First-principles data

[r2SCAN meta-GGA] K₂LaMoO₅ (Pnma, No. 62): formation energy = -2.41 eV atom⁻¹
[DFT (PBEsol)] HfZrMn4 (F-43m): formation energy = -0.26 eV atom⁻¹
[PBE0] ScAlO₃ perovskite (Pnma, No. 62): formation energy = -3.44 eV atom⁻¹
[r2SCAN meta-GGA] Fe₅B₆ (Cmmm, No. 65): formation energy = -0.19 eV atom⁻¹
[r2SCAN meta-GGA] K₅SiN₃ (P2₁/m, No. 11): formation energy = -0.41 eV atom⁻¹
[PET-MAD-S 1.6 (machine-learned potential)] Li₂PbF₆ (P3̄1m, No. 162): formation energy = -2.65 eV atom⁻¹
[r2SCAN meta-GGA] BaAg₂ZnF₆ (P2₁/c, No. 14): formation energy = -2.43 eV atom⁻¹
[r2SCAN meta-GGA] Li₃ZnAg₃ (Amm2, No. 38): formation energy = -0.17 eV atom⁻¹
[r2SCAN meta-GGA] Ca2Rh4GaAs3 (P-4m2): formation energy = -0.86 eV atom⁻¹
[r2SCAN meta-GGA] Y2NbPd9 (P4/mmm): formation energy = -0.74 eV atom⁻¹
[BEEF-vdW] KAg₂SbS₃ (P1̄, No. 2): formation energy = -0.48 eV atom⁻¹
[r2SCAN meta-GGA] Rh₃InAl₂ (P4/mmm, No. 123): formation energy = -0.94 eV atom⁻¹